When a-Hf₂₈.₂Lu₆.₂O₆₅.₆ is calculated with r2SCAN+rVV10 (remark: a learned potential made the glass; this method failed its lab check; its conductivities tend to be low), the kAF (T = 100 K) is 0.418 W/(m·K), the kAF (T = 150 K) is 0.576 W/(m·K), the kAF (T = 200 K) is 0.697 W/(m·K), the kAF (T = 250 K) is 0.785 W/(m·K), the kAF (T = 400 K) is 0.926 W/(m·K) and the kAF (T = 500 K) is 0.970 W/(m·K).
We ran r2SCAN+rVV10 on a-Ta–Si–Pb–O (21.3 at.% Ta, 6.5 at.% Si, 3.1 at.% Pb and 69.2 at.% O) (remark: a learned potential made the glass; this method failed its lab check; its conductivities tend to be low) and found that its kAF (T = 100 K) is 0.310 W/(m·K), its kAF (T = 150 K) is 0.410 W/(m·K), its kAF (T = 200 K) is 0.482 W/(m·K), its kAF (T = 250 K) is 0.535 W/(m·K), its kAF (T = 400 K) is 0.632 W/(m·K) and its kAF (T = 500 K) is 0.666 W/(m·K).
We ran r2SCAN+rVV10 on a-Bi–Ge–Te–O (15.8 at.% Bi, 1.8 at.% Ge, 18.3 at.% Te and 64 at.% O) (remark: a learned potential made the glass; this method failed its lab check; its conductivities tend to be low) and found that its kAF (T = 600 K) is 0.526 W/(m·K).
When a-GeTeSe (atomic ratio Ge:Te:Se = 26:40:34) is calculated with r2SCAN+rVV10 (remark: a learned potential made the glass; this method failed its lab check; its conductivities tend to be low), the kAF (T = 100 K) is 0.115 W/(m·K), the kAF (T = 150 K) is 0.120 W/(m·K), the kAF (T = 200 K) is 0.122 W/(m·K), the kAF (T = 250 K) is 0.124 W/(m·K), the kAF (T = 400 K) is 0.125 W/(m·K) and the kAF (T = 500 K) is 0.125 W/(m·K).
We ran r2SCAN+rVV10 on a-AsSbTeSe (atomic ratio As:Sb:Te:Se = 26:31:11:32) (remark: a learned potential made the glass; this method failed its lab check; its conductivities tend to be low) and found that its kAF (T = 100 K) is 0.141 W/(m·K), its kAF (T = 150 K) is 0.149 W/(m·K), its kAF (T = 200 K) is 0.152 W/(m·K), its kAF (T = 250 K) is 0.153 W/(m·K), its kAF (T = 400 K) is 0.155 W/(m·K) and its kAF (T = 500 K) is 0.156 W/(m·K).
When amorphous Hf62La30Ta8 oxide is calculated with r2SCAN+rVV10 (remark: a learned potential made the glass; this method failed its lab check; its conductivities tend to be low), the kAF (T = 100 K) is 0.399 W/(m·K), the kAF (T = 150 K) is 0.538 W/(m·K), the kAF (T = 200 K) is 0.640 W/(m·K), the kAF (T = 250 K) is 0.713 W/(m·K), the kAF (T = 400 K) is 0.828 W/(m·K) and the kAF (T = 500 K) is 0.863 W/(m·K).
We ran r2SCAN+rVV10 on a-GeAsS (atomic ratio Ge:As:S = 10:32:58) (remark: a learned potential made the glass; this method failed its lab check; its conductivities tend to be low) and found that its kAF (T = 100 K) is 0.154 W/(m·K), its kAF (T = 150 K) is 0.171 W/(m·K), its kAF (T = 200 K) is 0.180 W/(m·K), its kAF (T = 250 K) is 0.185 W/(m·K), its kAF (T = 400 K) is 0.192 W/(m·K) and its kAF (T = 500 K) is 0.194 W/(m·K).
We ran r2SCAN+rVV10 on a-Si₃₁.₃Ba₃.₁O₆₅.₆ (remark: a learned potential made the glass; this method failed its lab check; its conductivities tend to be low) and found that its kAF (T = 600 K) is 1.01 W/(m·K).
When a-Si–P–Y–O (16.9 at.% Si, 8.6 at.% P, 7.6 at.% Y and 66.8 at.% O) is calculated with r2SCAN+rVV10 (remark: a learned potential made the glass; this method failed its lab check; its conductivities tend to be low), the kAF (T = 600 K) is 0.822 W/(m·K).
When amorphous Zr53Ti47 oxide is calculated with r2SCAN+rVV10 (remark: a learned potential made the glass; this method failed its lab check; its conductivities tend to be low), the kAF (T = 600 K) is 1.24 W/(m·K).
When amorphous Al44Ta39Hf17 oxide is calculated with r2SCAN+rVV10 (remark: a learned potential made the glass; this method failed its lab check; its conductivities tend to be low), the kAF (T = 600 K) is 0.954 W/(m·K).